Calculated properties

[r2SCAN meta-GGA] AlNbO₄ (I4₁md, tetragonal), [001], [100] shear strain component = +1.5%: lowest zone-center optical phonon frequency (negative if imaginary) = 76.84 cm^-1